DFT results

crystal  space group  functional  electron DOS mass mde [mₑ]  effective conduction band density of states (300 K) [per cm³]  energy separation to the next conduction band of the same spin [eV]  hole mass [mₑ]  mdh* [mₑ]  valence-band effective DOS at room temperature [per cm³]
NpIBr₃  Pmma  r2SCAN+rVV10  10  8.5e+20  0.00  1.9  3.9  1.9e+20